DFT results

RbTaTe$_3$ in P6$_3$/mmc; r2SCAN+rVV10; energy above hull 17 meV/atom; cohesive energy 4.02 eV/atom; states at Fermi level 0.39 per eV per atom; unenhanced Sommerfeld coefficient 4.55 mJ/(mol K²); density 6.32 g/cm³; formation energy with spin-orbit coupling -0.692 eV/atom
Na$_3$O$_6$PdSr$_2$ in C2/m; r2SCAN; energy above hull 85 meV/atom; cohesive energy 4.06 eV/atom; states at Fermi level 0.53 per eV per atom; unenhanced Sommerfeld coefficient 15.0 mJ/(mol K²); density 4.42 g/cm³
LaScSe$_2$ in R$\bar{3}$m; r2SCAN; energy above hull 42 meV/atom; cohesive energy 5.26 eV/atom; states at Fermi level 0.56 per eV per atom; unenhanced Sommerfeld coefficient 5.24 mJ/(mol K²); density 5.88 g/cm³
vacancy-ordered double perovskite Cs$_2$I$_6$Pd; r2SCAN+rVV10; energy above hull 0.0 meV/atom; cohesive energy 2.58 eV/atom; states at Fermi level 0.10 per eV per atom; unenhanced Sommerfeld coefficient 2.07 mJ/(mol K²); density 5.23 g/cm³; formation energy with spin-orbit coupling -0.943 eV/atom
AgSc$_2$ in I4/mmm; r2SCAN; energy above hull 38 meV/atom; cohesive energy 3.80 eV/atom; states at Fermi level 0.82 per eV per atom; unenhanced Sommerfeld coefficient 5.82 mJ/(mol K²); density 5.07 g/cm³
P$_2$S$_3$SeY$_6$ in C2/m; r2SCAN; energy above hull 11 meV/atom; cohesive energy 5.72 eV/atom; states at Fermi level 0.31 per eV per atom; unenhanced Sommerfeld coefficient 8.8 mJ/(mol K²); density 4.80 g/cm³
NP$_2$Sc$_6$ in P2$_1$/c; r2SCAN; energy above hull 29 meV/atom; cohesive energy 5.22 eV/atom; states at Fermi level 0.68 per eV per atom; unenhanced Sommerfeld coefficient 14.40 mJ/(mol K²); density 3.51 g/cm³
InMg$_2$Ni$_2$ in C2/c; r2SCAN; energy above hull 53 meV/atom; cohesive energy 3.16 eV/atom; states at Fermi level 0.34 per eV per atom; unenhanced Sommerfeld coefficient 4.00 mJ/(mol K²); density 5.65 g/cm³